r2SCAN+rVV10 gives B2 F3 O3 Sb1 (P-1) a conventional cell volume of 215.6 Å³ and a number of atoms in the cell of 18.
DFT (PBE) predicts that ZnGeN2 (P3m1) has a unit cell volume of 47.78 Å³ and a number of formula units Z of 1.
SevenNet-l3i5 (machine-learned potential) gives NaLaHfTiO6 (F-43m) a cell volume of 513.8 Å³, a number of formula units Z of 4 and a volume per atom of 12.85 Å³.
DFT (r2SCAN) gives Sr2ZnBiN (P4/mmm) a unit cell volume of 121.0 Å³, a number of formula units Z of 1 and a volume per atom of 24.20 Å³.
r2SCAN+rVV10 predicts that Cs1 Mn1 Se2 (I-4m2) has a unit cell volume of 238.1 Å³, a number of formula units Z of 2 and a volume per atom of 29.76 Å³.
DFT (r2SCAN) gives Ge1 Mn1 Ni2 (I4/mmm) a cell volume V of 96.48 Å³ and a number of atoms in the cell of 8.
r2SCAN+D3(BJ) gives GaB5N3P3 (P3m1) a cell volume (12 atoms) of 116.9 Å³ and a volume per atom of 9.742 Å³.
rev-vdW-DF2 gives As1 Ca1 Rb1 (P4/nmm) a unit cell volume (Z = 2) of 208.7 Å³ and a volume per atom of 34.79 Å³.